First-principles data

δ-NbN(100)/orthorhombic TiSi(210) by r²SCAN+rVV10 => work of separation 1.86 J/m², shortest distance across 1.91 Å, contact potential -1.28 eV
Pna21 MgGeN2(010) on Cmcm Ta3N5(110) by r²SCAN+rVV10 => work of separation 1.73 J/m², shortest distance across 1.88 Å, interface dipole -0.303 eV
tetragonal SnO2(100)/cubic GaAs(110) by r²SCAN+rVV10 => work of separation 1.00 J/m², shortest distance across 1.86 Å, interface dipole 0.780 eV
rock-salt InTe(100)/orthorhombic CuSbS2(001) by r²SCAN+rVV10 (remark: this method failed a lab check: work of separation) => work of separation 0.39 J/m²
cubic HfN(100)/layered antiperovskite Na4OI2(001) by r²SCAN+rVV10 (remark: this method failed a lab check: work of separation) => work of separation 0.44 J/m²
tetragonal Cu2HgGeS4(110)/orthorhombic Ca2Si(011) by r²SCAN+rVV10 => work of separation 2.11 J/m², shortest distance across 2.27 Å, interface dipole 2.91 eV
trigonal BaMg2As2(0001)/orthorhombic La3TaO7(110) by r²SCAN+rVV10 => work of separation 1.48 J/m², shortest distance across 1.92 Å, interface dipole 2.34 eV
hexagonal Ti2AlC(0001)/orthorhombic BaZnOS(010) by r²SCAN+rVV10 (remark: this method failed a lab check: work of separation) => work of separation 1.89 J/m²
orthorhombic CaAg(001)/hexagonal CdSe(10-10) by r²SCAN+rVV10 (remark: this method failed a lab check: work of separation) => work of separation 1.20 J/m²
P-4m2 AlGaAs2(100) [zincblende (110)] on I-42d CuAlSe2(110) by r²SCAN+rVV10 => work of separation 1.55 J/m², shortest distance across 2.33 Å, interface dipole -0.04 eV
orthorhombic CoGe2(110)/hexagonal AuSn(10-10) by r²SCAN+rVV10 => work of separation 1.78 J/m², shortest distance across 2.52 Å, contact potential 0.12 eV
fcc Pt(111)/zircon-type GdVO4(100) by r²SCAN+rVV10 (remark: this method failed a lab check: work of separation) => work of separation 0.911 J/m²
4H SiC(11-20)/α-CdP2(100) by r²SCAN+rVV10 => work of separation 1.17 J/m², shortest distance across 2.33 Å, interface dipole 0.97 eV
hexagonal Cr2AlC(0001)/hexagonal Si3N4(0001) by r²SCAN+rVV10 (remark: this method failed a lab check: work of separation) => work of separation 4.11 J/m²
4H SiC(11-20)/rhombohedral Ga2O3(01-12) by r²SCAN+rVV10 => work of separation 3.80 J/m², shortest distance across 1.67 Å, interface dipole 0.812 eV
PuBr3-type DyCl3(010)/tetragonal PbTiO3(100) by r²SCAN+rVV10 => work of separation 0.36 J/m², shortest distance across 3.03 Å, interface dipole -0.41 eV
B2 TiRe(110)/orthorhombic FeAl3Si2(110) by r²SCAN+rVV10 => work of separation 4.14 J/m², shortest distance across 2.41 Å, contact potential 0.20 eV
tetragonal HgCdTe2(100) [zincblende (110)]/tetragonal BiOCl(001) by r²SCAN+rVV10 => work of separation 0.196 J/m², shortest distance across 3.60 Å, interface dipole -0.101 eV
tetragonal CuGaSe2(110)/chalcopyrite MgGeP2(110) by r²SCAN+rVV10 => work of separation 1.55 J/m², shortest distance across 2.22 Å, interface dipole 0.20 eV
cubic Rb2PbCl6(100)/tetragonal WO3(001) by r²SCAN+rVV10 => work of separation 0.16 J/m², shortest distance across 2.80 Å, interface dipole -0.55 eV
Fm-3m Ir(100) on I4/mcm Cr5B3(001) by r²SCAN+rVV10 => work of separation 7.33 J/m², shortest distance across 2.44 Å, contact potential 1.32 eV
hexagonal Nb2AlC(0001)/TiSi2(001) (Fddd), coincidence cell 3 by r²SCAN+rVV10 => work of separation 4.56 J/m², shortest distance across 2.51 Å, contact potential 1.13 eV
bcc Ta(110)/orthorhombic BaMgF4(010) by r²SCAN+rVV10 (remark: this method failed a lab check: work of separation) => work of separation 0.627 J/m²
cubic CeO2(110)/cubic AlAs(110) by r²SCAN+rVV10 => work of separation 1.98 J/m², shortest distance across 1.77 Å, interface dipole -2.07 eV
film of W(110) on TaN-terminated Ta2N(10−11) by r²SCAN+rVV10 => work of separation 3.83 J/m², work of adhesion (at most twice the metal's surface energy) 3.83 J/m², contact angle 91.1 degrees, spacing 1.59 Å
hexagonal Ru2B3(10-10)/rhombohedral PdCoO2(01-12) by r²SCAN+rVV10 => work of separation 3.21 J/m², shortest distance across 1.41 Å, contact potential -0.0379 eV
fcc Al(110)/cubic ZnS(110) by r²SCAN+rVV10 (remark: this method failed a lab check: work of separation) => work of separation 0.65 J/m²
orthorhombic CaAg(010)/SiC(110) (F-43m) by r²SCAN+rVV10 (remark: this method failed a lab check: work of separation) => work of separation 1.86 J/m²
fcc Ag(100)/tetragonal Si3Ge(210) [diamond structure (310)] by r²SCAN+rVV10 (remark: this method failed a lab check: work of separation) => work of separation 1.86 J/m²
α-BaCu2S2(100)/orthorhombic SrCaGe(001) by r²SCAN+rVV10 => work of separation 1.51 J/m², shortest distance across 2.33 Å
olivine-type BeAl2O4(100)/orthorhombic AlInN2(110) [wurtzite (10-10)] by r²SCAN+rVV10 => work of separation 2.84 J/m², shortest distance across 1.85 Å, interface dipole -0.30 eV
tetragonal Pd4Se(001)/cubic MgS(100) by r²SCAN+rVV10 (remark: this method failed a lab check: work of separation) => work of separation 1.61 J/m²